| compound | symmetry | method | remark | result |
|---|---|---|---|---|
| Al2In2N3P | Cm | r2SCAN | - | unit-cell volume 241.7 Å³; number of atoms in the cell 16 |
| Ge2PbC3 | P3m1 | MACE-MPA-0 (machine-learned potential) | doubtful: it relaxed to a cell whose proportions differ from the given one's by over 8% | volume of the conventional unit cell (6 atoms) 89.40 Å³ |
| Cs2Ca2PAs | P4mm | MACE-MPA-0 (machine-learned potential) | - | unit-cell volume 211.0 Å³; number of atoms in the cell 6 |
| TlAuTi | F-43m | HSE06 | - | volume of the conventional unit cell (Z = 4) 254.2 Å³ |
| Ru3Ga2Ge | Cmmm | r2SCAN | - | cell volume 162.0 Å³; number of formula units Z 2 |
| AuPtBa2 | Amm2 | HSE12s | - | cell volume V (8 atoms) 257.4 Å³ |
| In4As3Sb | Cm | LDA | - | cell volume 468.2 Å³; number of atoms in the cell 16 |
| Al7Au3Y | R-3c | r2SCAN | - | cell volume V (hexagonal axes, 66 atoms) 1178 Å³ |